{"formula": "ordered BeTe0.75Se0.25", "sg": "No. 115", "case": "calculated at 600 K", "xc": "r²SCAN", "lattice thermal conductivity (a) [W/(m K)]": 20, "lattice thermal conductivity (b) [W/(m K)]": 20, "lattice thermal conductivity (c) [W/(m K)]": 14}
{"formula": "cubic BaO (100)/rock-salt MgO (100) heterointerface", "xc": "r²SCAN+rVV10 with HSE06 band edges", "valence offset (film less substrate) [eV]": 1.06, "conduction offset (film less substrate) [eV]": -2.41}
{"formula": "GaLa5Se4", "sg": "No. 87", "case": "(1 0 0) slab, 9.6 Å thick layer", "xc": "HISS", "remark": "doubtful: it includes the strain energy of another functional's geometry", "surface energy [J/m²]": 0.9}
{"formula": "ordered Zr0.5Ti0.5N", "sg": "No. 123", "xc": "r²SCAN", "resistivity at 300 K (a) [μΩ cm]": 27, "resistivity at 300 K (c) [μΩ cm]": 22}
{"formula": "CsCl-type ZnAg", "xc": "r²SCAN", "mean Bader charge (Ag) [e]": -0.31, "mean Bader charge (Zn) [e]": 0.31}
{"formula": "Mg2FeO5B", "sg": "No. 55", "xc": "HSE06", "computed least direct gap [eV]": 3.02}
{"formula": "YNaTe4O10", "sg": "No. 133", "xc": "r²SCAN shifted to the HSE06 gap", "refractive index at long wavelengths": 1.92, "electronic permittivity": 3.70, "refractive index at 589 nm": 1.97, "birefringence at long wavelengths": 0.141, "birefringence at 589 nm": 0.162, "Abbe number": 26}
{"formula": "NiC8H12S4", "sg": "P-1", "xc": "r²SCAN+rVV10 shifted to the HSE06 gap", "onset of direct absorption at 10 per μm [eV]": 0.94, "efficiency of an ideal solar cell 0.5 μm thick by direct absorption [%]": 19.6}